{"compound": "Rb2HOBr", "space_group": "P21/m", "system": "(010) surface, 11.0 Å film", "method": "DFT (r2SCAN)", "surface electron affinity [eV]": 1.04}
{"compound": "monoclinic AgBaSe₃Y", "space_group": "P2₁/m, monoclinic", "method": "r2SCAN+rVV10", "formation energy relative to the convex hull [meV per atom]": 8, "E_coh [eV/atom]": 4.78, "theoretical density [g/cm^3]": 5.73}
{"compound": "monoclinic F₇HK₂Ti", "space_group": "P2₁/m, monoclinic", "method": "DFT (r2SCAN)", "Ti-site V_zz [×10²¹ V/m²]": 1.69, "Ti quadrupolar asymmetry parameter η_Q": 0.14, "abs(C_Q) for Ti [MHz]": 10.1, "highest nuclear quadrupole resonance frequency of titanium [MHz]": 2.16, "H-site V_zz [×10²¹ V/m²]": 3.16, "H quadrupolar asymmetry parameter η_Q": 0.01}
{"compound": "Sr4InP", "space_group": "P4/mmm", "method": "DFT (r2SCAN)", "Sr-site V_zz [×10²¹ V/m²]": -2.33, "abs(C_Q) for Sr [MHz]": 17.2, "highest nuclear quadrupole resonance frequency of strontium [MHz]": 2.86, "In quadrupolar asymmetry parameter η_Q": 0.00}
{"compound": "monoclinic Se₄TeZr", "space_group": "C2/m, monoclinic", "system": "(100) biaxial strain, ε = -1.5%", "method": "evGW0@r2SCAN", "calculated minimum vertical band gap [eV]": 1.082}
{"compound": "tetragonal Al₂Cr₂MnMo", "space_group": "P4mm, tetragonal", "system": "V_{Al}⁰, Wyckoff position 1b (0.5, 0.5, 0.18), in the Al-rich limit", "method": "DFT (r2SCAN)", "unrelaxed E_form [eV]": 3.02, "variation of the total magnetic moment [μ_B]": -1.5}
{"compound": "orthorhombic GaN₂Y", "space_group": "Pna2₁, orthorhombic", "method": "r2SCAN with independent particles and HSE06's gap, where absorption reaches 1 per μm", "absorption onset (α = 1 μm⁻¹) [eV]": 3.69}
{"compound": "hexagonal Bi₂Hf₆Ni", "space_group": "P6̄2m, hexagonal", "method": "DFT (r2SCAN)", "R at λ = 450 nm [%]": 46, "R at λ = 550 nm [%]": 48, "R at λ = 633 nm [%]": 52, "R at λ = 650 nm [%]": 54}
{"compound": "orthorhombic Na₂O₄Rb₂Si", "space_group": "Pbca, orthorhombic", "method": "DFT (r2SCAN)", "formation energy relative to the convex hull [meV per atom]": 0.0, "E_coh [eV/atom]": 4.41, "theoretical density [g/cm^3]": 3.46}
{"compound": "monoclinic Ag₃F₇Pt", "space_group": "Cm, monoclinic", "method": "DFT (r2SCAN)", "maximum e_33 over all directions [C/m²]": 0.46, "absolute value of the hydrostatic piezoelectric modulus d_h [pC/N]": 5.5, "longitudinal g_max [mV m/N]": 324, "maximum k_t² [%]": 4.9, "maximum e_31,f of a clamped film [C/m²]": 0.99, "maximum thin-film energy harvesting figure of merit [GPa]": 11.8}
{"compound": "Al-La-O-N glass (cation ratio Al:La = 73:27, N/(N+O) = 0.17)", "method": "r2SCAN+rVV10", "remark": "a learned potential made the glass", "mass per unit volume [g/cm^3]": 4.25}
{"compound": "orthorhombic BaCa₂S₄Zn", "space_group": "Cmcm, orthorhombic", "system": "V_{S}, Wyckoff position 4a (0, 0, 0)", "method": "r2SCAN with HSE06 band edges", "remark": "further charges may be stable; The perfect crystal gains by a distortion that a defect or a carrier set off in another calculation, so it is probably unstable at 0 K, and these numbers are for the undistorted form", "zero-phonon line energy E_ZPL for capture of a hole by the defect with charge +1 [eV]": 2.18, "reorganization energy for hole capture by the q = +1 defect [eV]": 0.63, "⟨ħω⟩ (h⁺ capture, initial q = +1) [meV]": 27, "lower bound to the Huang-Rhys S factor for hole capture at a centre in charge state +1": 23.8, "classical barrier for nonradiative hole capture in charge state +1 [eV]": 0.94, "luminescence band maximum for radiative capture of a hole by the defect with charge +1 [eV]": 1.54}